With r²SCAN+rVV10, we obtain for trigonal Y₃Se₂ in #164 a plasma frequency of 2.78 eV, a rms Fermi velocity of 3.51 ×10⁵ m/s, a resistivity times mean free path of 24.8 ×10⁻¹⁶ Ω m², a lowest plasma frequency of 2.43 eV, a highest plasma frequency of 2.93 eV and a resistivity times mean free path along best axis of 22.8 ×10⁻¹⁶ Ω m².
With r²SCAN+rVV10, we obtain for monoclinic Ag₂LiNaCl₆ in #15 a plasma frequency of 1.74 eV, a rms Fermi velocity of 4.28 ×10⁵ m/s, a resistivity times mean free path of 78.1 ×10⁻¹⁶ Ω m², a lowest plasma frequency of 0.20 eV, a highest plasma frequency of 2.98 eV and a resistivity times mean free path along best axis of 27.2 ×10⁻¹⁶ Ω m².
With DFT (r2SCAN), we obtain for tetragonal AuAg₄La₅ in #123 a plasma frequency of 4.79 eV, a rms Fermi velocity of 5.78 ×10⁵ m/s, a resistivity times mean free path of 13.0 ×10⁻¹⁶ Ω m², a lowest plasma frequency of 4.42 eV, a highest plasma frequency of 4.97 eV and a resistivity times mean free path along best axis of 12.1 ×10⁻¹⁶ Ω m².
Calculations on rhombohedral PtNaF₆ in #148 with DFT (r2SCAN) yield a plasma frequency of 0.33 eV, a rms Fermi velocity of 0.53 ×10⁵ m/s, a resistivity times mean free path of 252 ×10⁻¹⁶ Ω m², a lowest plasma frequency of 0.33 eV, a highest plasma frequency of 0.34 eV and a resistivity times mean free path along best axis of 243 ×10⁻¹⁶ Ω m².